{"compound": "Co₃FeSi₄", "space_group": "R3, rhombohedral", "method": "r2SCAN", "magnetic moment [μ_B/atom]": 0.00}
{"compound": "CdB5O7F3", "space_group": "Cmc21", "method": "r2SCAN", "effective mass of electrons [m_0]": 1.10}
{"compound": "CuBiO₃", "space_group": "P2₁/c, monoclinic", "method": "r2SCAN shifted to the HSE06 gap", "calculated absorption onset relative to the band gap [eV]": 0.39, "optical absorption edge at 10 μm⁻¹ (direct transitions only) [eV]": 2.45, "absorption coefficient at 589 nm from direct transitions [per μm]": 0.00, "maximum theoretical PV efficiency for a 0.5-micrometer-thick absorber (direct absorption only) [%]": 15.2}
{"compound": "Bi₅Sr₈S", "space_group": "I4̄, tetragonal", "method": "r2SCAN+rVV10", "average net Bader charge per Sr atom [e]": 1.37, "average net Bader charge per Bi atom [e]": -1.87, "average net Bader charge per S atom [e]": -1.59}
{"compound": "Pt₂NdGe₂", "space_group": "I4/mmm, tetragonal", "method": "r2SCAN", "energy width ΔE of the hyperbolic window [eV]": 0.00, "average imaginary part of the interband relative permittivity (800–2500 nm)": 29}
{"compound": "NbW2Mo5", "space_group": "I4/mmm", "method": "HSE06", "electronic density of states near the Fermi level (within about 0.2 eV) [states/eV per atom]": 0.403}
{"compound": "CuNbN2", "space_group": "R-3m", "method": "LDA", "cell volume per atom [Å^3/atom]": 11.9}
{"compound": "AlBiSe₂", "space_group": "C2/c, monoclinic", "method": "r2SCAN+rVV10", "6s-projected local density of states at the Fermi level per eV per bismuth atom": 0.021, "6p-projected local density of states at the Fermi level per eV per bismuth atom": 0.37, "3p-projected local density of states at the Fermi level per eV per aluminum atom": 0.006, "4p-projected local density of states at the Fermi level per eV per selenium atom": 0.017}